Simulation summary

## Cu3Au-type NbIr<sub>3</sub>
GGA-PBEsol results
resistivity at 300 K of a square wire 8 nm wide: 22.3 μΩ cm

## Ti<sub>4</sub>InAlC<sub>2</sub> (P-6m2, No. 187)
GGA-PBEsol results
resistivity at 300 K of a square wire 8 nm wide: 16.1 μΩ cm

## Pd<sub>3</sub>PbBiS<sub>2</sub> (R-3m, No. 166)
GGA-PBEsol results
resistivity at 300 K of a square wire 8 nm wide: 49.8 μΩ cm

## YbBiSb (Cmcm, No. 63)
GGA-PBEsol results
resistivity at 300 K of a square wire 8 nm wide: 30.3 μΩ cm

## MgZrIr<sub>2</sub> (Fm-3m, No. 225)
GGA-PBEsol results
resistivity at 300 K of a square wire 8 nm wide: 68.9 μΩ cm

## LiCa<sub>2</sub>Pd<sub>3</sub> (R-3m, No. 166)
GGA-PBEsol results
resistivity at 300 K of a square wire 8 nm wide: 26.6 μΩ cm

## Zr<sub>3</sub>Bi (Pm-3n, No. 223)
GGA-PBEsol results
resistivity at 300 K of a square wire 8 nm wide: 119.1 μΩ cm

## NaPdH (P-6m2, No. 187)
GGA-PBEsol results
resistivity at 300 K of a square wire 8 nm wide: 25.0 μΩ cm

## rock-salt titanium(III) nitride (Fm-3m, No. 225)
GGA-PBEsol results
resistivity at 300 K of a square wire 8 nm wide: 18.4 μΩ cm
product of density and phonon-limited resistivity at 300 K: 75.1 μΩ cm g/cm³

## Hf<sub>2</sub>C (R-3m, No. 166)
GGA-PBEsol results
resistivity at 300 K of a square wire 8 nm wide: 35.3 μΩ cm

## LiMgRuGa (F-43m, No. 216)
GGA-PBEsol results
resistivity at 300 K of a square wire 8 nm wide: 23.6 μΩ cm

## Nb<sub>2</sub>CS MAX phase (P6<sub>3</sub>/mmc, No. 194)
GGA-PBEsol results
resistivity at 300 K of a square wire 8 nm wide: 30.0 μΩ cm

## B1 scandium monoarsenide
GGA-PBEsol results
resistivity at 300 K of a square wire 8 nm wide: 47.4 μΩ cm

## beta-nickel diarsenide
GGA-PBEsol results
resistivity at 300 K of a square wire 8 nm wide: 27.0 μΩ cm